Calculated properties

According to MACE-MPA-0 (machine-learned potential), HfCa$_{2}$S$_{4}$ in I4/mmm has a lowest zone-center optical phonon frequency (negative if imaginary) of -93.56 cm-1.
According to r2SCAN meta-GGA, PdMgSm in P$\bar{6}$2m has an intraband plasma frequency Ω$_{p}$ of 3.3 eV, a r.m.s. band velocity at the Fermi level of 0.34 ×10⁶ m/s, an electronic density of states N(E$_{F}$) for both spin directions of 0.78 per eV per atom, an electron–phonon coupling constant λ of 0.56, an electron–phonon transport coupling constant λ$_{tr}$ of 0.56 and a phonon energy at 50% of the integrated transport EPC strength λ$_{tr}$ of 9.9 meV.
At the HSE06 hybrid DFT level, LiNb7O12 in P21/c shows a calculated energy gap of 0.64 eV.
According to r2SCAN+U, ZnVSi2O6 in C2/c has a B/G of 1.78, a longitudinal wave speed c$_{L}$ of 6.86 km/s, a v$_{t}$ of 3.88 km/s, an average acoustic velocity of 4.32 km/s, a Debye temp. of 575 K and a minimum lattice thermal conductivity of 1.6 W m⁻¹ K⁻¹.